Simulation summary

When TiW2C2 (titanium tungsten carbide) (Immm, No. 71) is calculated with OFR2, the unit cell volume (10 atoms) is 116.8 Å³ and the volume per atom is 11.68 Å³.